Calculated properties

chromium iron iodide CrFeI4 [Cm] by rev-vdW-DF2 → unit cell volume 371.5 Å³, number of atoms in the cell 12, volume per atom 30.96 Å³
tin tantalum selenide Sn2TaSe6 [C2/m] by r2SCAN+rVV10 → unit cell volume 466.9 Å³, number of atoms in the cell 18, volume per atom 25.94 Å³
Ta3Ti5Ba3NaO21 [Cmc2_1] by DFT (LDA) → unit cell volume 1630 Å³, number of formula units Z 4
intermetallic Y6Au4AlGa [Cmmm] by PET-OMat-S (machine-learned potential) → unit cell volume 560.1 Å³, number of formula units Z 2
CuCo2InTe4 [I-42m] by DFT (r2SCAN) → unit cell volume (Z = 2) 450.2 Å³
intermetallic Fe3RuZn12 [Amm2] by PET-OMat-S (machine-learned potential) (remark: not the ground state) → unit cell volume 434.1 Å³, number of atoms in the cell 32, volume per atom 13.57 Å³
strontium hafnium sulfide Sr2HfS4 [I4/mmm] by PBE0 → unit cell volume (14 atoms) 359.2 Å³, volume per atom 25.65 Å³
ZrSi5N8 [F-43m] by DFT (PBEsol) → unit cell volume (Z = 4) 515.2 Å³, volume per atom 9.200 Å³
Ga3AgAs2Te2 [P-4m2] by PET-OMat-S (machine-learned potential) → unit cell volume 221.0 Å³, number of formula units Z 1
RbGeH [P21/m] by DFT (r2SCAN) → unit cell volume 153.2 Å³, number of atoms in the cell 6
intermetallic Co5Pt [Cm] by DFT (r2SCAN) → unit cell volume (Z = 2) 139.3 Å³, volume per atom 11.61 Å³
mercuric sulfate [Pmn2_1] by hybrid DFT (HSE06) → unit cell volume (12 atoms) 157.2 Å³
Al72O71N24S [Cm] by DFT (r2SCAN) → unit cell volume 3068 Å³, number of formula units Z 2
cesium magnesium silver telluride CsMgAgTe2 [I-4m2] by DFT (r2SCAN) → unit cell volume (Z = 2) 339.6 Å³
SrLaTl2 [Fm-3m] by DFT (PBE) → unit cell volume (Z = 4) 529.4 Å³
bixbyite-type thulium(III) sulfide by r2SCAN+D4 → unit cell volume (80 atoms) 1930 Å³
CaYIn [P63/mmc] by DFT (r2SCAN) → unit cell volume (Z = 2) 175.0 Å³
intermetallic TaGa2Al [I-4m2] by SCAN+rVV10 → unit cell volume 122.1 Å³, number of atoms in the cell 8, volume per atom 15.26 Å³
CsCl-type TlY [Pm-3m] by DFT (PBE) → unit cell volume 55.00 Å³, number of atoms in the cell 2
intermetallic V3Cu [Pm-3m] by PET-OMAD-S (machine-learned potential) → unit cell volume 50.17 Å³, number of formula units Z 1, volume per atom 12.54 Å³
sodium hydrogen difluoride [R-3m] by DFT (r2SCAN) → unit cell volume (hexagonal axes, Z = 3) 137.4 Å³
silver pyrosilicate [P2/c] by PET-MAD-S 1.6 (machine-learned potential) → unit cell volume (Z = 2) 401.5 Å³
strontium lanthanum titanium nitride Sr3LaTi4N8 [P4mm] by DFT (r2SCAN) → unit cell volume 229.9 Å³, number of atoms in the cell 16
CaPbSn2Te2S2 [Imma] by DFT (r2SCAN) → unit cell volume 945.6 Å³, number of atoms in the cell 32